Computed values

We ran DFT-r2SCAN on B1 Ge1 Mn3 in Pm-3m and found that its magnetic moment is 10.58 μB/formula unit.
When Mg1 N2 V1 in R-3m is calculated with DFT-PBEsol (remark: the magnetic order is undecided), the magnetic moment is 0.34 μB/formula unit.
When Be1 Ge35 Ti35 V1 in P1 is calculated with DFT-r2SCAN (remark: the magnetic order is undecided), the magnetic moment is 0.13 μB/formula unit.
We ran DFT-r2SCAN on Ge1 Sn1 Zr1 in Cmcm and found that its magnetic moment is 0.00 μB/formula unit.
When SrEu3O4 in Pm-3m is calculated with DFT-HSE06, the magnetic moment is 21.00 μB/formula unit.
We ran DFT-r2SCAN on Al5 N4 in I-4 and found that its magnetic moment is 0.00 μB/formula unit.
When Be1 Hf2 Si1 in Amm2 is calculated with DFT-r2SCAN, the magnetic moment is 0.00 μB/formula unit.
We ran mBEEF on MnNi4Cu3 in P4/mmm (remark: another spin order may be lower) and found that its magnetic moment is 5.36 μB/formula unit.
When L12 Pt₃Ni is calculated with r2SCAN+SOC (remark: doubtful; other calculations of this phase find no net moment), the magnetic moment is 1.71 μB/formula unit.
We ran r2SCAN+rVV10 on As3N in R-3m and found that its magnetic moment is 0.00 μB/formula unit.
We ran DFT (LDA) on Br2 F2 K1 Ti1 in P4/mmm (remark: another spin order may be lower) and found that its magnetic moment is 1.00 μB/formula unit.
We ran r2SCAN+U on Fe4 K1 Mn1 O9 Rb1 in Cmcm and found that its magnetic moment is 0.00 μB/formula unit.
When Ga1 Na1 Te2 in I-42d is calculated with DFT-r2SCAN, the magnetic moment is 0.00 μB/formula unit.
When Bi1 Ce1 Mg1 Sb1 in P4/nmm is calculated with r2SCAN+rVV10 (remark: another spin order may be lower), the magnetic moment is 1.59 μB/formula unit.
When CoCuAl in Imma is calculated with DFT-r2SCAN (remark: another spin order may be lower), the magnetic moment is 1.14 μB/formula unit.
When V5WCr6 in Cmmm is calculated with DFT-r2SCAN, the magnetic moment is 3.41 μB/formula unit.
We ran DFT-r2SCAN on Fe1 Mn2 S4 in C2/m (remark: doubtful: the cell isn't fully relaxed; another spin order may be lower) and found that its magnetic moment is 10.68 μB/formula unit.
We ran r2SCAN+rVV10 on Al1 Na1 O4 Pt1 in Imma and found that its magnetic moment is 0.00 μB/formula unit.
When Co16 Ge7 Ta6 in Fm-3m is calculated with DFT-r2SCAN, the magnetic moment is 0.00 μB/formula unit.
We ran DFT-r2SCAN on Cs34 S24 Sr7 in P1 and found that its magnetic moment is 0.00 μB/formula unit.
We ran r2SCAN+rVV10 on Ba2 Mg1 O3 in C2/c and found that its magnetic moment is 0.00 μB/formula unit.
We ran DFT-r2SCAN on K1 Nb1 O6 Te1 in Pnma and found that its magnetic moment is 0.00 μB/formula unit.
We ran DFT-r2SCAN on Fe1 Ir1 Ti1 Zn1 in I-4m2 and found that its magnetic moment is 0.00 μB/formula unit.
We ran DFT-PBE on Co4 La1 Mg1 in F-43m and found that its magnetic moment is 4.82 μB/formula unit.